Compound & Space group & Case & Theory & Result \\
\hline
bismuth tungsten oxide (Bi$_2$WO$_6$) & C2/m & - & HSE06 & computed energy gap 3.15 eV \\
Ti0.5Sc0.5Au4 & I4/m & random alloy & r2SCAN & formation energy -0.45 eV/atom \\